r2SCAN+rVV10 predicts that Rb(H2S)(SH) (P-1) has a splitting of the top two valence bands of 0.03 eV.
r2SCAN gives Na3Eu(PO4)2 (C2/m) an energy above the convex hull of 11 meV atom⁻¹, a cohesive energy of the solid of 5.13 eV/atom and a theoretical density of 3.95 g/cc.